| Formula | Space group | Theory | Remark | Result |
|---|---|---|---|---|
| xenotime-type scandium(III) phosphate | - | PET-OMAD-S (machine-learned potential) | - | unit-cell volume 251.2 Å³; number of atoms in the cell 24; volume per atom 10.47 Å³ |
| SrAu₃Ga₂ | P6/mmm, no. 191 | MS2 | - | unit-cell volume 120.4 Å³; number of formula units Z 1 |
| CrPd₃Cu₃ | P6₃/m, no. 176 | PET-OMat-S (machine-learned potential) | not the ground state | unit-cell volume 193.7 Å³; number of formula units Z 2 |
| wurtzite boron monophosphide | P6₃mc, no. 186 | CHGNet 0.3.0 (machine-learned potential) | - | unit-cell volume (Z = 2) 46.77 Å³ |